## CaRhPtGe2 (I-4m2)
r2SCAN meta-GGA results
average Bader charge of Ca: 1.43 e
average Bader charge of Rh: -0.50 e
average Bader charge of Pt: -0.95 e
average Bader charge of Ge: 0.01 e

## TiNb2WAl12 (Cmm2), neutral H interstitial, 48-atom cell, from the pure elements
LAK results
remark: doubtful: it includes the strain energy of another functional's geometry
E_form: 0.70 eV

## titanium niobium germanide (TiNb₄Ge₃) (I4/mcm)
r2SCAN meta-GGA results
shear modulus: 93.0 GPa
tensile modulus: 239 GPa
Poisson ratio (ν): 0.28
D_calc: 8.07 g/cc
bulk modulus of elasticity: 182 GPa
Ranganathan–Ostoja-Starzewski anisotropy index: 0.28

## thallium tin oxide (Tl₂SnO₃) (Pnma)
r2SCAN meta-GGA results
vib. free energy (50 K): 44 meV/atom
vib. free energy (100 K): 39 meV/atom
vib. free energy (200 K): 20 meV/atom
vib. free energy (298 K): -9 meV/atom
vib. free energy (600 K): -136 meV/atom
vib. free energy (1000 K): -363 meV/atom

## NaLaSiO4 (Pnma)
r2SCAN shifted to the HSE06 gap results
real part of the refractive index for E ∥ a at 589 nm: 1.79
refractive index for 589 nm light polarised parallel to the b-axis: 1.75
refractive index along the c axis at 589 nm: 1.78
measured: NaLaSiO4 (hexagonal): refractive index = 1.867 (at 589 nm, in the basal plane), refractive index = 1.84 (at 589 nm, along c)

## AlₓGa₁₋ₓN (x = 0.0625)/In₀.₂₅Al₀.₆₂₅Ga₀.₁₂₅N interface, strained to GaN (0001)
HSE06 with spin–orbit coupling results
computed Eg(Al₀.₀₆₂₅Ga₀.₉₃₇₅N): 3.346 eV
computed Eg(In₀.₂₅Al₀.₆₂₅Ga₀.₁₂₅N): 3.343 eV

## AgAlₓSc₁₋ₓO₂ (x = 0.233) (R3̄m), substitutionally disordered alloy
r2SCAN meta-GGA results
ΔE_mix: 24.6 meV/atom
alloy interaction parameter: 0.550 eV per shared site
D_calc: 5.73 g/cc
relative volume of mixing ΔV_mix/V_Vegard: -0.1 %

## Mg-Pd-Al compound Mg₃Pd₂Al₇ (R3̄m)
r2SCAN meta-GGA results
average Bader charge of Mg: 1.57 e
average Bader charge of Pd: -2.77 e
average Bader charge of Al: 0.12 e

## 10H-ZnS, Cl_S, Wyckoff position 2b at (1/3, 2/3, 0.18), growth conditions that minimize the defect formation energy
r2SCAN with HSE06 band edges results
remark: further charges may be stable
formation energy with the Fermi level at midgap: 0.23 eV

## Na₂Ca₃Si₆O₁₆ (P1̄), Hᵢ, growth conditions giving the lowest defect formation energy
r2SCAN with HSE06 band edges results
formation energy with the Fermi level at midgap: 1.45 eV

## Sc-Ta-Co compound Sc₂TaCo₃ (P3̄m1)
r2SCAN+rVV10 results
plasma frequency along the a axis: 3.68 eV
ωp,b: 3.68 eV
plasma energy along the c direction: 3.80 eV
ħω_p (largest principal component): 3.80 eV

## Y8SnGe3Te4 (R-3m), 119Sn Mössbauer spectrum
r2SCAN+rVV10 results
Sn Mössbauer isomer shift with respect to CaSnO₃ or SnO₂: 1.92 mm/s
nuclear quadrupole splitting of Sn: -0.01 mm/s
Vzz at the Sn nucleus: 0.133 ×10²¹ V/m²
asymmetry parameter of the electric field gradient at Sn: 0.00

## SnTaS3 (Pnma)
r2SCAN+rVV10 results
interband ε2 at 0.5 eV: 6.6
interband ε2 at 0.75 eV: 4.2
interband ε2 at 1 eV: 2.0
interband ε2 at 1.25 eV: 6.0
interband ε2 at 1.5 eV: 12
interband ε2 at 2 eV: 11

## CsOsO₃N (Pnma)
r2SCAN meta-GGA results
remark: has imaginary modes
clamped-ion dielectric permittivity ε(∞): 2.77
ε_ionic: 2.62
index of refraction (n): 1.67
birefringence: 0.034
reflectivity below the band gap: 0.062
high-frequency polarizability α∞: 11.0 Å³ per formula unit

## Mn-Fe-Al compound MnFeAl (I4mm)
r2SCAN meta-GGA results
D_calc: 5.74 g/cc

## InAl2NP2 (Imm2)
DFT (PBEsol) results
remark: doubtful
direction-averaged optical dielectric constant: 8.840
directionally averaged long-wavelength refractive index: 2.973

## 1T-ZrTe₂
r2SCAN+D3(BJ) results
mean density of states in a window of roughly ±0.2 eV centred on EF: 0.227 states/eV per atom
average electron speed at the Fermi level: 3.912 10⁵ m/s

## PSeCl (R3m)
DD-PBE0 results
computed E_gap: 1.21 eV

## eta-Mn3N2 (I4/mmm)
r2SCAN meta-GGA results
magnetization μ_0M (r2SCAN): 0.00 T

## m-ZrO₂, nearest-neighbor Ge_Zr–Vac_Zr pair
PBE0 results
remark: Ge_Zr–v_Zr(-4) may not be converged; v_Zr can rearrange into a lower defect
Eb (Ge_Zr× + Vac_Zr′′′′ ⇌ (Ge_Zr-Vac_Zr)′′′′, positive = bound): 0.58 eV

## Li₂S·5H₂O (Cmcm)
HSE06 hybrid DFT results
computed Eg (direct): 5.38 eV
computed electronic band gap Eg with SOC included: 5.36 eV

## Ta₂TeSe₂ (P2₁/m)
HSE06 hybrid DFT results
computed electronic band gap Eg with SOC included: 0.00 eV

## CoSi₂(110) contact to Si(110) with arsenic substituted for silicon at the interface, areal density 0.8 × 10¹⁴ cm⁻²
r2SCAN meta-GGA results
remark: an idealized interface; this method failed its lab check
change in n-type Schottky barrier height (doped − undoped): -0.08 eV

## Sr3Ga3Al (C2/m)
r2SCAN meta-GGA results
density of states at the Fermi energy: 0.49 per eV per atom